Simulation summary

## La₃YIr₂ (C2/m)
r²SCAN results
nearest neighbours (Y–Ir): 2.80 Å
nearest neighbours (La–Ir): 2.84 Å

## Ti5VS10 (P-1)
r²SCAN results
nearest neighbours (Ti–S): 2.38 Å
nearest neighbours (V–S): 2.45 Å

## La2Pt5B (I4mm)
r²SCAN results
nearest neighbours (Pt–B): 2.14 Å
nearest neighbours (La–Pt): 2.93 Å

## Sr₂PtGe₂ (C2/m)
r²SCAN results
nearest neighbours (Ge–Ge): 2.47 Å
nearest neighbours (Pt–Ge): 2.51 Å
nearest neighbours (Sr–Ge): 3.16 Å

## Tl₃UI₇ (P1)
r²SCAN+U results
nearest neighbours (U–I): 3.03 Å
nearest neighbours (Tl–I): 3.33 Å

## Hg₂PCl₂ (C2/m)
r²SCAN+rVV10 results
nearest neighbours (P–P): 2.18 Å
nearest neighbours (Hg–P): 2.40 Å
nearest neighbours (Hg–Cl): 2.43 Å

## C₁₈H₁₅BrNO₃P (P-1)
r²SCAN+rVV10 results
nearest neighbours (H–N): 1.02 Å
nearest neighbours (C–H): 1.08 Å
nearest neighbours (C–C): 1.38 Å
nearest neighbours (C–O): 1.40 Å
nearest neighbours (P–O): 1.47 Å
nearest neighbours (C–Br): 1.90 Å

## CaAg₂Ge (Cm)
r²SCAN results
nearest neighbours (Ag–Ge): 2.60 Å
nearest neighbours (Ge–Ge): 2.65 Å
nearest neighbours (Ag–Ag): 2.75 Å
nearest neighbours (Ca–Ag): 2.97 Å
nearest neighbours (Ca–Ge): 3.07 Å

## Nb₁₅Ru (Pm-3m)
r²SCAN results
nearest neighbours (Nb–Ru): 2.80 Å
nearest neighbours (Nb–Nb): 2.83 Å

## Sc₂Ru₄Ga₃ (C2/m)
r²SCAN results
nearest neighbours (Ga–Ga): 2.46 Å
nearest neighbours (Ru–Ru): 2.46 Å
nearest neighbours (Ru–Ga): 2.48 Å
nearest neighbours (Sc–Ru): 2.63 Å

## La₃Mg₃IrAu₂ (P-62m)
r²SCAN results
nearest neighbours (Mg–Ir): 2.81 Å
nearest neighbours (Mg–Au): 3.02 Å
nearest neighbours (La–Ir): 3.03 Å

## Fr₃BAsP (Cc)
r²SCAN+rVV10 results
nearest neighbours (B–P): 1.76 Å
nearest neighbours (B–As): 1.88 Å
nearest neighbours (Fr–B): 3.46 Å

## BaNiO2 (Cmcm)
r²SCAN+U results
nearest neighbours (Ni–O): 1.88 Å
nearest neighbours (Ba–O): 2.70 Å

## Yb₃Pt₄ (R-3)
r²SCAN results
nearest neighbours (Pt–Pt): 2.82 Å
nearest neighbours (Yb–Pt): 2.83 Å

## C9H3N3 (C2/c)
r²SCAN+rVV10 results
nearest neighbours (C–H): 1.08 Å
nearest neighbours (C–C): 1.21 Å
nearest neighbours (C–N): 1.34 Å

## Ba₂Fe₂N₃ (Cmce)
r²SCAN results
nearest neighbours (Fe–N): 1.80 Å
nearest neighbours (Ba–N): 2.85 Å